## tetragonal Mo<sub>2</sub>VO<sub>6</sub> (space group P4<sub>2</sub>/mnm, #136)
r²SCAN results
remark: other calculations of this phase find no net moment
magnetic moment per formula unit: 2.14 μB